DFT results

[r2SCAN] C54 titanium disilicide: conventional cell volume (24 atoms) = 335.0 Å³, volume per atom = 13.96 Å³
[r2SCAN] purple plague (AuAl2) in Fm-3m: conventional cell volume = 216.5 Å³, number of atoms in the cell = 12, volume per atom = 18.04 Å³
[PBEsol] intermetallic ZrZnIn in #194: conventional cell volume (Z = 2) = 113.7 Å³, volume per atom = 18.95 Å³
[HSE06] Ba₄PoTe₃ in #221: conventional cell volume (Z = 1) = 354.9 Å³
[PET-MAD-S 1.6+D3(BJ) (machine-learned potential)] scandium aluminum nitride (ScAlN₂) in #122: conventional cell volume = 195.2 Å³, number of atoms in the cell = 16
[HSE06+D3(BJ)] SO3 in P21/c: conventional cell volume = 213.2 Å³, number of formula units Z = 4, volume per atom = 13.32 Å³
[PBEsol] Cd₃SeTe₂ in #71: conventional cell volume = 306.6 Å³, number of atoms in the cell = 12
[SevenNet-l3i5 (machine-learned potential)] barium lanthanum yttrium oxide (Ba₃La₂Y₂O₉) in #146: conventional cell volume (hexagonal axes, 48 atoms) = 905.6 Å³